La<sub>3</sub>MgP<sub>2</sub>N<sub>6</sub> (P-3m1); r²SCAN; EFG V<sub>zz</sub> (Mg) 0.09 ×10²¹ V/m²; asymmetry parameter of the electric field gradient at Mg 0.00; magnitude of e²qQ/h at the Mg site 0.415 MHz; highest-frequency Mg NQR line 0.124 MHz; EFG V<sub>zz</sub> (P) -4.95 ×10²¹ V/m²; asymmetry parameter of the electric field gradient at P 0.00
Mn<sub>2</sub>FeNi<sub>2</sub>CoAl<sub>2</sub> (P-4m2), lattice parameters set to Mn<sub>2</sub>FeIr<sub>2</sub>CoAl<sub>2</sub> values; AM05; magnetic moment per atom 1.1 μB/atom
LaNi<sub>2</sub>Ge<sub>2</sub> (I4/mmm); r²SCAN; ρ 7.70 g/cm³
CaAuAl6 (P4/mmm); r²SCAN; mean imaginary part of the interband dielectric function from 800 to 2500 nm 30
Hf2ZrC3 (P-3m1); r²SCAN; ΔH<sub>f</sub> -1.1 eV per atom
MgTeO<sub>4</sub> (Cmmm); r²SCAN; electron effective mass 0.33 mₑ
Pt2SbSe3 (P-3m1); r²SCAN; ΔH<sub>f</sub> -0.4 eV per atom
Zr4AuGa3 (Pmm2); r²SCAN; ΔH<sub>f</sub> -0.6 eV per atom
Ta<sub>6</sub>NbRu (I4/mmm); r²SCAN; reflectance at a wavelength of 450 nm 54 %; reflectance at a wavelength of 550 nm 56 %; reflectance at a wavelength of 633 nm 58 %; reflectance at a wavelength of 650 nm 59 %
Ba<sub>2</sub>Ag<sub>2</sub>CuZnF<sub>14</sub> (C2/c); HSE06; theoretical minimum vertical gap between the valence and conduction bands 0.50 eV
NiTeF6 (R-3); r2SCAN+U shifted to the HSE06 gap; ordinary refractive index at 589 nm 1.75; index of refraction for c-polarized light (589 nm) 1.76
BaCuTeO6 (P-31m); PBEsol+DMFT; highest long-lived on-site d-electron moment in the paramagnetic (PM) phase 0.170 Bohr magnetons; maximum instantaneous local moment of a d shell 0.927 Bohr magnetons